Ni3Cu3Al2 (R-3m, #166); MACE-MPA-0 (machine-learned potential); cell volume (hexagonal axes, 24 atoms): 286.1 Å³; volume per atom: 11.92 Å³
SiGe (R-3m, #166); DFT-PBE; cell volume (hexagonal axes, 12 atoms): 265.1 Å³
Ba4PTe2I (I4/mmm, #139); DFT-PBEsol; cell volume: 644.9 Å³; number of atoms in the cell: 16
Po2Te (C2, #5); DFT-r2SCAN; cell volume (6 atoms): 225.6 Å³
Sn5GeAs6 (Cm, #8); HSE06+D3(BJ); cell volume: 606.3 Å³; number of formula units Z: 2
SnPbSeTe (Pmm2, #25); DFT-PBEsol; cell volume (Z = 1): 122.3 Å³
Cs2O (R-3m); DFT-PBE; cell volume (hexagonal axes, Z = 3): 353.2 Å³
Si16S31 (P1); r2SCAN+rVV10; cell volume (Z = 1): 1027 Å³
InAl2B2N5 (Imm2); DFT-PBEsol; cell volume: 183.4 Å³; number of atoms in the cell: 20
CaY4Rh5 (P4/mmm, #123); DFT-r2SCAN; cell volume: 199.2 Å³; number of atoms in the cell: 10
Nd2Te3 (dineodymium tritelluride) (Pnma, #62); HSE06+D3; cell volume: 615.2 Å³; number of formula units Z: 4
Cu4ZrSe4 (I-42m, #121); DFT-r2SCAN; cell volume (18 atoms): 374.9 Å³
SiC (carborundum) (Cm, #8); MACE-MPA-0 (machine-learned potential); cell volume: 129.8 Å³; number of atoms in the cell: 12; volume per atom: 10.82 Å³
Zr2CO (R-3m, #166); DFT (LDA); cell volume (hexagonal axes): 144.9 Å³; number of atoms in the cell: 12
CaLa2IrO6 (P2_1/m, #11); DFT-r2SCAN; cell volume (20 atoms): 299.0 Å³; volume per atom: 14.95 Å³
GdSbO4 (P2/c, #13); DFT-PBEsol; cell volume: 153.4 Å³; number of formula units Z: 2